Compound; Space group; Theory; Average Cu vibrational frequency ωav [cm^-1]; Average V vibrational frequency ωav [cm^-1]; Average Se vibrational frequency ωav [cm^-1]; Average S vibrational frequency ωav [cm^-1]
Cu3VSe2S2; Cmm2; DFT (r2SCAN); 144; 310; 165; 286